DFT results

DFT-r2SCAN run on Ni3PdPt (C2/m, #12) finished: nearest neighbours (Ni–Ni) = 2.44 Å, nearest neighbours (Ni–Pt) = 2.54 Å, nearest neighbours (Ni–Pd) = 2.59 Å
DFT-r2SCAN run on SrLaSi2 (Cmcm) finished: bulk modulus = 48 GPa
DFT-r2SCAN run on molybdenum(VI) oxide (P-1, #2) finished: strongest infrared line = 583 cm-1, strongest infrared line's intensity = 2161 km/mol, total infrared intensity = 8271 km/mol, highest polar longitudinal frequency = 1012 cm-1
DFT-r2SCAN run on InGa2Cl7 (Pna2_1, #33) finished: r2SCAN gap without the coupling = 3.93 eV
DFT-r2SCAN run on Sn3Te4 (R-3m, #166) finished: formation energy = -0.23 eV per atom
HSE12s run on CuIrAl4 (P4/mmm, #123), m/n superlattice, m = 1, n = 1 finished: density of states within about 0.4 eV of the Fermi level = 0.343 states/eV per atom
r2SCAN+U run on NaPu(CO3)2 (Pmc2_1, #26) finished: largest spin moment within a sphere = 4.54 μB, best other order less best altermagnet = -0.7 meV per magnetic atom
DFT-HSE06 run on cinnabar (HgS) (P3221), Hg 4f7/2 core level finished: binding energy from the valence band top = 98.15 eV
DFT-r2SCAN run on PdCuAg4 (C2/m, #12) finished: shear modulus = 32.7 GPa, Young's modulus = 90.1 GPa, Poisson ratio = 0.38, density = 10.5 g/cm³, hydrostatic bulk modulus = 122 GPa, universal anisotropy index = 1.8
DFT-r2SCAN run on K3PO4·7H2O (P21) finished: distance to the next valence band = 0.00 eV
HSEsol run on TiMn2O6 (P-31m, #162) (remark: not the ground state) finished: calculated widest gap near the Fermi level = 2.578 eV, calculated gap between filled and empty levels = 2.578 eV, largest spin moment on one atom = 2.696 μB
vdW-DF2 run on Co4NiCu (P-6, #174) finished: density of states within about 0.2 eV of the Fermi level = 1.017 states/eV per atom, spin polarisation near the Fermi level = -71.02 %, largest spin moment on one atom = 1.587 μB, magnetocrystalline anisotropy (positive for an easy axis) = 0.036 meV/atom, magnetocrystalline anisotropy per volume (positive for an easy axis) = 0.544 MJ/m³, orbital moment of the most magnetic element = 0.067 μB
DFT-HSE06 run on Sr2Ag3AlSn4 (P-4m2, #115) finished: density of states within about 0.4 eV of the Fermi level = 0.224 states/eV per atom
DFT-HSE06 run on MgB2C2 (Pnnm, #58) finished: magnetic moment = 0.00 μB per atom
AM05 run on 2H-YCuO2 (P6_3/mmc, #194), +3.6% shear deformation between [11-20] and [1-100] finished: energy relative to the unstrained cell = 3.641 meV/atom, shear stress = 2.117 GPa
r2SCAN+rVV10 with HSE06 band edges run on CdZnSe2 (Cm), F on Se's site, site 2a at 0.44 0 0.79 finished: transition level above valence band (+1/-1) = 1.50 eV, transition level below conduction band (+1/-1) = 0.34 eV